r²SCAN predicts that Co2Pd5Pt4 (P2/m) has a conventional cell volume of 161.8 Å³ and a number of formula units Z of 1.

r²SCAN gives HfTa₂O₄ (I4₁/amd) a unit cell volume (Z = 4) of 309.1 Å³ and a volume per atom of 11.04 Å³.

r²SCAN predicts that ScPt₂Ga₇ (I4/mmm) has a volume of the unit cell of 345.8 Å³ and a number of atoms in the cell of 20.

r2SCAN+rVV10 gives TlPdNpS3 (P21/m) a unit cell volume (Z = 2) of 299.0 Å³.